First-principles data

| crystal | space group | method | shortest H–O distance [Å] | shortest P–O distance [Å] | shortest Mg–O distance [Å] | shortest P–S distance [Å] | shortest Na–O distance [Å] |
|---|---|---|---|---|---|---|---|
| NaMgPSO3·9H2O | P21 | r²SCAN+rVV10 | 0.97 | 1.53 | 2.01 | 2.06 | 2.30 |